Calculated properties

We ran a calculation of effective masses (r2SCAN on HSE06's structure, without spin-orbit coupling) on rhombohedral BaSr2P2O8 in R-3m, rhombohedral and found that its distance from the electrons' edge to the other spin's is 0.00 eV, its electrons' distance to the next band at their edge is 0.43 eV, its holes' least distance to the next band, among the states near their edge is 0.00 eV, its hole mass in the lightest direction is 2.89 mₑ, its hole mass in the heaviest direction is 6.26 mₑ and its distance from the holes' edge to the other spin's is 0.00 eV.